First-principles data

Q: What does DFT (r2SCAN) give for GaInLiNaS4 (P1) (remark: doubtful: it includes the strain energy of another functional's geometry)?
A: The heat of formation is -1.05 eV atom⁻¹.

Task: estimate the DFT (r2SCAN) result for Er2Rh3Ge (R-3m).
Answer: erbium 5d density of states at the Fermi energy per eV per erbium atom 0.43, rhodium 4d density of states at the Fermi energy per eV per rhodium atom 0.44, germanium 4s density of states at the Fermi energy per eV per germanium atom 0.028 and germanium 4p density of states at the Fermi energy per eV per germanium atom 0.42

Task: estimate the DFT (r2SCAN) result for Cu2Ir4B3 (Amm2) (remark: metallic, and in good metals electrons carry most of the heat).
Answer: K/G 2.50, longitudinal wave speed c_L 5.18 km/s, transverse speed of sound 2.65 km/s, average sound velocity 2.97 km/s, characteristic Debye temperature Θ 394 K and κ_L,min 1.2 W/(m K)

Task: estimate the r²SCAN+rVV10 result for SnCdTl2Te4(100) (I-42m) (terminated by 2 Te, with Tl2CdSn beneath).
Answer: out-of-plane displacement of outer tellurium atoms (positive away from the slab centre) 0.01 Å

Task: estimate the DFT (r2SCAN) result for CdB2F8 (C2/c).
Answer: EFG V_zz (Cd) 1.76 ×10²¹ V/m², η of the EFG at Cd 0.73, EFG V_zz (B) -0.145 ×10²¹ V/m², η of the EFG at B 0.70, magnitude of e²qQ/h at the B site 0.142 MHz and maximum boron nuclear quadrupole resonance (NQR) frequency 0.077 MHz

Q: What does DFT (r2SCAN) give for LaAg2GaGe (P4/nmm)?
A: The La 5d electron count per atom (filled states) is 2.1, the DOS-weighted average of E − E_F over occupied La 5d states is -2.21 eV, the La 4f electron count per atom (filled states) is 0.2, the DOS-weighted average of E − E_F over occupied La 4f states is -1.62 eV, the Ag 4d electron count per atom (filled states) is 9.7 and the DOS-weighted average of E − E_F over occupied Ag 4d states is -5.30 eV.

Task: estimate the HSE06 with spin–orbit coupling result for conduction electrons in ScAs3O9 (Cc).
Answer: Seebeck coefficient α for a doping density of 1e+18/cm³ at 600 K -520 μV K⁻¹, Seebeck coefficient α for a doping density of 1e+19/cm³ at 600 K -324 μV K⁻¹, Seebeck coefficient α for a doping density of 1e+20/cm³ at 600 K -145 μV K⁻¹ and Seebeck coefficient α for a doping density of 1e+21/cm³ at 600 K -29 μV K⁻¹

Task: estimate the DFT (r2SCAN) result for Ga4Rh3NiLa2 (P-4m2).
Answer: magnitude of e²qQ/h at the Ni site 1.51 MHz and maximum nickel nuclear quadrupole resonance (NQR) frequency 0.755 MHz

Task: estimate the DFT (r2SCAN) result for Np5NaS8 (I-4).
Answer: minimum neptunium–sulfur bond distance d_min 2.83 Å and minimum sodium–sulfur bond distance d_min 2.90 Å

Task: estimate the r²SCAN+SOC result for a neutral V vacancy in Zr2V3Pt (P63/mmc) (36-atom cell, from the pure elements) (remark: doubtful: it includes the strain energy of another functional's geometry).
Answer: formation energy E_f 2.81 eV

Q: What does r²SCAN with spin–orbit coupling give for LiSO3F (C2/m)?
A: The r2SCAN+SOC band gap is 6.91 eV.

Q: What does r²SCAN+U give for CaVO2 (R-3m)?
A: The shear elastic modulus is 98 GPa and the modulus of elasticity is 240 GPa.

Q: What does DFT (r2SCAN) give for Sr2Ag4ZnGa3 (P-4m2)?
A: The cell volume per atom is 21.8 A^3/atom.

Q: What does DFT (r2SCAN) give for Sn2Ta3B4 (Immm)?
A: The net magnetic moment μ is 0.00 μ_B/atom.

Task: estimate the hybrid DFT (HSE06) result for NbZrGe2Sb2 (P4mm) (under biaxial strain of -3% in the (001) plane).
Answer: density of electronic states g(E) within roughly 0.2 eV on either side of the Fermi level 0.197 states/eV per atom, E_strain 30.28 meV atom⁻¹ and mean in-plane stress (negative in compression) -8.507 GPa

Q: What does DFT (r2SCAN) give for Dy2SmLi3S6 (C2/m)?
A: The splitting of the top two valence bands is 0.09 eV.

Task: estimate the r²SCAN+rVV10 result for melt-quenched amorphous Se44Ge25As17Te14 (remark: a learned potential made the glass).
Answer: harmonic heat capacity at 500 K 0.293 J/(g K) and harmonic heat capacity at 600 K 0.295 J/(g K)

Task: estimate the r²SCAN+rVV10 result for ScBi3Se6 (P21/m).
Answer: splitting of the top two valence bands 0.18 eV

Q: What does DFT (r2SCAN) give for GaIn2Sr4 (R-3m)?
A: The Fermi-level density of states is 0.48 per eV per atom.

Task: estimate the r²SCAN+rVV10 result for Ni2TeS2 (P-6m2).
Answer: cell volume per atom 17.0 A^3/atom

Task: estimate the DFT (r2SCAN) result for BaSr2As2O8 (R-3m).
Answer: mean atoms-in-molecules (AIM) charge on Ba 1.64 e, mean atoms-in-molecules (AIM) charge on Sr 1.68 e, mean atoms-in-molecules (AIM) charge on As 2.79 e and mean atoms-in-molecules (AIM) charge on O -1.32 e

Task: estimate the r²SCAN+rVV10 result for C30H14CuF8O4 (P-1).
Answer: energy above hull (E_hull) 321 meV atom⁻¹, cohesion energy 5.40 eV atom⁻¹ and calculated density 1.85 g/cm3

Q: What does r²SCAN+D3(BJ) give for C8H4As2 (P21/c) (at 2 GPa)?
A: The cell volume per atom is 12.7 A^3/atom.

Task: estimate the DFT (r2SCAN) result for YMoN3 (C2/c) (at 600 K).
Answer: frequency below which phonons contribute 50% of κ_L 61 cm⁻¹ and frequency below which phonons contribute 90% of κ_L 194 cm⁻¹